With PBEsol+U, we obtain for Na4ZnP2 (space group R-3m) a unit cell volume (hexagonal axes) of 515.9 Å³, a number of formula units Z of 3 and a volume per atom of 24.57 Å³.

With r2SCAN, we obtain for In5Bi3S3 (space group Pmm2) a unit cell volume (Z = 1) of 389.2 Å³ and a volume per atom of 35.39 Å³.

With r2SCAN, we obtain for SnBa₃N (space group P6₃/mmc) a unit cell volume (Z = 2) of 346.9 Å³.

With PBE+D3(BJ), we obtain for zincblende HgO (remark: doubtful) a unit cell volume (Z = 4) of 146.2 Å³.